{"compound": "Ti2Fe", "space_group": "Fd-3m", "method": "SevenNet-l3i5 (machine-learned potential)", "unit cell volume [Å³]": 1408, "number of formula units Z": 32, "volume per atom [Å³]": 14.67}
{"compound": "Sc5GaN6", "space_group": "P2/m", "method": "DFT-PBEsol", "volume of the conventional unit cell (Z = 1) [Å³]": 130.7}